Crystal; Space group; Theory; Result
monoclinic Co2TiSe3; P21/m, No. 11; r2SCAN+rVV10; "number of electrons in occupied 3d states per Co atom 7.7; EF-referenced center of mass of the occupied Co 3d partial DOS -2.59 eV; number of electrons in occupied 3d states per Ti atom 2.9; EF-referenced center of mass of the occupied Ti 3d partial DOS -2.65 eV; number of electrons in occupied 4p states per Se atom 4.5; EF-referenced center of mass of the occupied Se 4p partial DOS -3.71 eV"
CsClF2; Pnnm; DFT (r2SCAN); "number of electrons in occupied 5p states per Cs atom 6.0; normalized first moment of the occupied Cs 5p projected density of states about the VBM -5.36 eV; number of electrons in occupied 3p states per Cl atom 4.6; normalized first moment of the occupied Cl 3p projected density of states about the VBM -1.71 eV; number of electrons in occupied 2p states per F atom 5.5; normalized first moment of the occupied F 2p projected density of states about the VBM -2.39 eV"
tetragonal YMnIrSi2; I-4m2, No. 119; DFT (r2SCAN); "number of electrons in occupied 3p states per Si atom 3.0; EF-referenced center of mass of the occupied Si 3p partial DOS -4.02 eV"
tetragonal Ta14V; P42/mnm, No. 136; DFT (r2SCAN); "number of electrons in occupied 5d states per Ta atom 4.0; EF-referenced center of mass of the occupied Ta 5d partial DOS -1.80 eV; number of electrons in occupied 3d states per V atom 3.9; EF-referenced center of mass of the occupied V 3d partial DOS -1.29 eV"